First-principles data

Q: What does PBEsol give for orthorhombic Mg3SSe2 (space group Immm) (ε_biax = -1% in the (001) plane)?
A: The calculated smallest valence-to-conduction band gap at the same k-point is 1.885 eV.

Q: What does PBEsol0 give for tetragonal beryllium selenide (space group P42/mnm) (+1% strain applied along the [001] axis)?
A: The calculated smallest valence-to-conduction band gap at the same k-point is 4.766 eV, the strain energy per atom is 0.678 meV per atom and the uniaxial stress σ (positive in tension) is 1.410 GPa.
In the lab, unstrained BeSe (zincblende, F-43m) shows a smallest direct gap of 5.5 eV (direct gap at zone centre).